Calculated properties

Q: What does r²SCAN give for CsBaTa$_2$S$_6$ [P-6, hexagonal]?
A: The volume per atom is 25.9 Å3/atom.

Q: What does GGA-PBE give for U$_4$Si$_3$ [C2/m, monoclinic]?
A: The E$_{form}$ is -0.31 eV atom⁻¹.